DFT results

When FeNiO$_2$F in P$\bar{1}$, no. 2 is calculated with r²SCAN+rVV10, the magnetic moment is 0.6 μB/atom.
We ran DFT-PBEsol on CHgMn6NZn in P4mm (periodic 1/1 multilayer) and found that its magnetic moment is 1.5 μB/atom.
We ran r²SCAN+rVV10 on ZnDy$_3$C in Pm$\bar{3}$m, no. 221 (remark: 4f moments left out) and found that its magnetic moment is 0.2 μB/atom.
When Mg3ZnSe4 in P-43m is calculated with HSEsol, the magnetic moment is 0.0 μB/atom.
When Be$_4$SiN$_4$ in Pmm2, no. 25 is calculated with DFT-r2SCAN, the magnetic moment is 0.0 μB/atom.
When NbTaBaO$_6$ in P312, no. 149 is calculated with DFT-PBE, the magnetic moment is 0.0 μB/atom.
We ran DFT-r2SCAN on Na$_3$KSiO$_4$ in P$\bar{1}$, no. 2 and found that its magnetic moment is 0.0 μB/atom.
We ran DFT-HSE06 on CaBeC$_2$O$_6$ in Ibam, no. 72 and found that its magnetic moment is 0.0 μB/atom.